Crystal, Symmetry, Method, Result
Sn2Pb2Se3Te, Pmmm, GGA-PBE, cell volume V 242.3 Å³; number of formula units Z 1; volume per atom 30.29 Å³
scandium monotelluride, #194, GAM, cell volume V 209.6 Å³; number of formula units Z 4